First-principles data

formula & symmetry & system & functional & remark & result \\
\hline
LaMg2Ni & Cmcm, orthorhombic & - & r2SCAN & - & bare intraband plasma frequency ħω_p 3.20 eV; minimum unscreened ħω_p over polarizations 2.27 eV; first (lowest) plasmon energy 11.53 eV; LSPR quality factor −ε′/ε″ (λ = 633 nm) 0.23; opaque-surface solar absorptance α_sol 38 %; light transmittance τv of a 10 nm layer 21 % \\
BaRu2O6 & Pbam, orthorhombic & - & r2SCAN & has imaginary modes & most negative phonon frequency -42 cm-1; highest phonon frequency ω_max 780 cm-1; highest long-wavelength LO phonon frequency ωLO 718 cm-1 \\
Nb4ZnSnC2 & P-6m2, hexagonal & - & PET-OMat-S (machine-learned potential) & - & K0 148 GPa \\
YHf2N3 & P-3m1, trigonal & - & r2SCAN & - & CIE L* 94; CIE 1976 a* coordinate -10; b* value 34; chroma (C*ab) 35 \\
Pb2SnSTe2 & P3m1, trigonal & at 3 GPa & r2SCAN & - & minimum optical phonon frequency ω_min at the Γ point (imaginary modes negative) 30.49 cm-1 \\
PZT 50/50 (Pb2ZrTiO6) & R3m, rhombohedral & molybdenum in an interstitial position (Mo_i) & r2SCAN with HSE06 band edges & further charges may be stable & transition level (+6/+5) above Ev 1.72 eV; transition level (+6/+5) below Ec 2.16 eV; transition level (+5/+4) above Ev 1.73 eV; transition level (+5/+4) below Ec 2.16 eV; donor level (+1/0) above Ev 3.06 eV; donor level (+1/0) below Ec 0.82 eV \\
CoRuAs4 & P2/m & - & r2SCAN & - & modulus of rigidity 111 GPa; modulus of elasticity in tension 267 GPa; Poisson's ratio (μ) 0.20; density 7.90 g/cc; K 147 GPa; universal elastic anisotropy (AU) 0.57 \\
Pt4SiGe3 & Pmm2, orthorhombic & on the lattice of Sn4SiGe3 & PBEsol & - & minimum optical phonon frequency ω_min at the Γ point (imaginary modes negative) -36.41 cm-1 \\
CaAcAgTe3 & P21/m & N on Te's site, site 2e at 0.57 0.25 0.34, in the growth that favours it most & r2SCAN+rVV10 with HSE06 band edges & - & formation energy (charge +1, Fermi level at VBM) 3.59 eV; formation energy (charge -1, Fermi level at VBM) 4.06 eV \\
sodium hexafluorotitanate (Na2TiF6) & P321, trigonal & - & r2SCAN & - & highest phonon frequency ω_max 679 cm-1; highest long-wavelength LO phonon frequency ωLO 679 cm-1; ⟨ωph⟩ 276 cm-1; Debye temperature θD from the average phonon frequency 529 K; largest gap in the phonon spectrum 106 cm-1; zero-point vibrational energy (ZPVE) 51.3 meV per atom \\
RbBrCl2 & R-3m, rhombohedral & -1% biaxial strain in the (0001) plane & PET-OMAD-S (machine-learned potential) & - & elastic strain energy 0.559 meV per atom; average in-plane stress (tensile positive) -0.309 GPa \\
AuSn4Sb(010) surface & C2/c, monoclinic & 8.7 Å film & WC & doubtful & DOS within ~0.2 eV of EF 0.541 states/eV per atom \\
lanthanum oxyhydride (LaHO) & P4/nmm, tetragonal & - & HSE06 & - & calculated bandgap 3.41 eV \\
zirconium tribromide (ZrBr3) & P63/mcm, hexagonal & - & HSE06 & - & calculated bandgap 0.87 eV \\
CaY3Mn4O12 & Pm, monoclinic & - & r2SCAN+U & - & elastic stiffness C44 108 GPa; elastic stiffness C55 45.8 GPa; elastic stiffness C66 85.0 GPa; elastic stiffness C15 1.7 GPa; elastic stiffness C25 0.7 GPa; elastic stiffness C35 9.8 GPa \\
PrPtGa & Pnma, orthorhombic & - & r2SCAN & metallic, and in good metals electrons carry most of the heat & bulk/shear modulus ratio 3.75; longitudinal sound velocity 3.69 km/s; transverse speed of sound 1.63 km/s; Debye velocity 1.84 km/s; θD 199 K; minimum lattice thermal conductivity κ_min 0.51 W/m-K \\
EuFeOSe & Cmc21 & - & r2SCAN & - & magnetization M 0.00 Bohr magnetons per atom \\
Ca4O4Br3Cl & Cm, monoclinic & - & HSE06+D3(BJ) & doubtful & electron effective mass m* 1.28 mₑ \\
CsRbSiSe3 & C2/m, monoclinic & - & r2SCAN+rVV10 & - & calculated bandgap 2.50 eV \\
FePd4Ag & Pmmm, orthorhombic & - & r2SCAN & - & optical absorption per unit volume of a small spherical particle in water between 400 and 700 nm 16 μm²/μm³; optical absorption per unit volume of a small spherical particle in water between 700 and 1350 nm 3.8 μm²/μm³ \\
BaZn2S3 & P42/mnm, tetragonal & - & r2SCAN & - & cell volume per atom 22.5 Å³/atom \\
sodium monouranate (Na2UO4) & Pbam, orthorhombic & - & HSE06 & - & calculated Eg^dir 3.87 eV \\
NaCd4P3 & R-3m & - & r2SCAN & - & energy above the hull (EAH) 0.0 meV per atom; cohesive energy 2.21 eV/atom; density 5.15 g/cc \\
Ca8Mg2Ga & C2/m, monoclinic & - & r2SCAN & - & magnetization M 0.04 Bohr magnetons per atom \\